Simulation summary

* Cu2MgSiS2Te2 (Fmm2, no. 42): HSE12 unit cell volume (32 atoms) 733.1 Å³, volume per atom 22.91 Å³
* Rb3(OH)3·2H2O (Pm): r2SCAN+rVV10 volume of the unit cell 182.1 Å³, number of formula units Z 1, volume per atom 12.14 Å³